Simulation summary

[r²SCAN] IrTa2Hf2 (space group I4/mmm, No. 139): CIE 1976 lightness = 77, colour parameter a* = 2, CIE b* = 1, C* (CIELAB color) = 2
[r²SCAN] Mg5In6 (space group C2/m): CIE 1976 lightness = 93, colour parameter a* = 0.00, CIE b* = -1, C* (CIELAB color) = 1
[r²SCAN] Ni7Sc3B2 (space group R-3m, No. 166): CIE 1976 lightness = 81, colour parameter a* = 0.00, CIE b* = 8, C* (CIELAB color) = 8
[r²SCAN] Zn16AgLa2 (space group R3m, No. 160): CIE 1976 lightness = 85, colour parameter a* = -2, CIE b* = -1, C* (CIELAB color) = 2
[r²SCAN] PtIr4Ca2B4 (space group Fmmm, No. 69): CIE 1976 lightness = 77, colour parameter a* = 1, CIE b* = 7, C* (CIELAB color) = 7
[r2SCAN+rVV10] AlYbCsTe3 (space group Cmcm, No. 63): CIE 1976 lightness = 51, colour parameter a* = 0.00, CIE b* = -3, C* (CIELAB color) = 3
[r²SCAN] Ga2Au2Mg3 (space group Cmmm, No. 65): CIE 1976 lightness = 90, colour parameter a* = 1, CIE b* = 1, C* (CIELAB color) = 2
[r²SCAN] Ta6O (space group C2/m): CIE 1976 lightness = 79, colour parameter a* = 0.00, CIE b* = 5, C* (CIELAB color) = 5
[r²SCAN] NbY4N5 (space group I4, No. 79): CIE 1976 lightness = 42, colour parameter a* = 8, CIE b* = -15, C* (CIELAB color) = 17
[r²SCAN] AuPt (space group R-3m, No. 166): CIE 1976 lightness = 84, colour parameter a* = -1, CIE b* = 5, C* (CIELAB color) = 5
[r²SCAN] Pt5Pd2Zr (space group Fmmm, No. 69): CIE 1976 lightness = 86, colour parameter a* = -2, CIE b* = 3, C* (CIELAB color) = 4
[r²SCAN] Ga4RhNi3Y2 (space group P-4m2, No. 115): CIE 1976 lightness = 80, colour parameter a* = 2, CIE b* = 5, C* (CIELAB color) = 5